Computed values

Task: estimate the optB86b-vdW result for CrSi in P213.
Answer: spin magnetic moment μS on the chromium atom 0.00 μ_B

Q: What does PBE+U give for rutile CrO₂ in P4₂/mnm, no. 136?
A: The spin magnetic moment μS on the chromium atom is 1.99 μ_B.